{"compound": "C4H9Cl2F3O3PSeSb", "space_group": "P21/c", "method": "r²SCAN+D3(BJ)-ATM", "volume of the conventional unit cell (96 atoms) [Å³]": 1353}
{"compound": "Hg3Ga3SbAs2Te3", "space_group": "Cm", "method": "PBEsol", "remark": "doubtful: it relaxed to a cell whose proportions differ from the given one's by over 8%", "conventional cell volume [Å³]": 698.8, "number of atoms in the cell": 24, "volume per atom [Å³]": 29.12}
{"compound": "Nb2Br3Cl5", "space_group": "P1", "method": "r²SCAN+D3(BJ)-ATM", "cell volume [Å³]": 265.7, "number of formula units Z": 1}
{"compound": "ScHg4H3", "space_group": "P3m1", "method": "r²SCAN+rVV10", "unit-cell volume [Å³]": 138.6, "number of formula units Z": 1}
{"compound": "WP", "space_group": "P-6m2", "method": "PBE+rVV10L", "cell volume [Å³]": 29.06, "number of formula units Z": 1}
{"compound": "Ta5Ru14Sn9", "space_group": "I4/mmm", "method": "r2SCAN", "unit-cell volume [Å³]": 905.5, "number of formula units Z": 2}
{"compound": "La3CoCu", "space_group": "P-1", "method": "r2SCAN", "unit-cell volume [Å³]": 271.9, "number of atoms in the cell": 10}
{"compound": "Zn2Th5As2N6", "space_group": "R-3m", "method": "r2SCAN", "unit cell volume (hexagonal axes) [Å³]": 835.6, "number of atoms in the cell": 45, "volume per atom [Å³]": 18.57}